potassium sodium iridium hydride K2NaIrH6 (Fm-3m, no. 225) by G0W0+BSE => refractive index at λ = 589 nm from the Bethe–Salpeter equation 1.895